DFT results

| Compound | Space group | Case | experiment | Theory | Calculated bandgap [eV] |
|---|---|---|---|---|---|
| CaMgIn | No. 129 | - | - | WC | 0.0 |
| C2H18MgN2O12S2 | No. 2 | - | - | HSE06 hybrid DFT | 7.5 |
| 2H-silicon carbide | No. 186 | - | band gap = 3.2 eV (2H) | HSE06 hybrid DFT | 3.2 |
| KNaHfO3 | No. 15 | - | - | HSE06 hybrid DFT | 5.2 |
| C4H18N2O9P2Zn | No. 2 | - | - | HSE06 hybrid DFT | 6.8 |
| MnAu2F8 | No. 2 | - | - | HSE06 hybrid DFT | 1.3 |
| CaNb2F12 | C2 | - | - | HSE06 hybrid DFT | 7.7 |
| Y(OH)2Cl | P21/m | - | - | HSE06 hybrid DFT | 6.2 |
| strontium subnitride | No. 166 | - | - | optB88-vdW | 0.0 |
| Cu3InSe6 | Cmmm | - | - | HSE06 hybrid DFT | 0.0 |
| ordered Mg0.5Cd0.5S | No. 123 | at the lattice parameters of MgCdSe2 | - | HSE06 hybrid DFT | 1.2 |
| Ge9O3N10 | P21/m | - | - | HSE06 hybrid DFT | 3.8 |
| PbHgZn2Te2Se2 | No. 1 | - | - | DD-RSH-CAM | 1.4 |
| BaCu2P2 | No. 139 | - | - | v2-sregTM | 0.0 |
| NaZnVO4 | No. 82 | - | - | HSE06 hybrid DFT | 4.9 |
| BaZnF6 | R-3m | - | - | HSE06 hybrid DFT | 1.9 |